Simulation summary

Crystal; Symmetry; System; Method; Remark; RPBE activation energy for N2 dissociation from the gas phase [eV]; DFT-RPBE energy of side-by-side N2 dissociation products [eV]
Sc4Sb3Te; Cmmm; (010) surface; RPBE; on the Sc2SbTe side of (010), nearest to Sc; 2.19; -0.38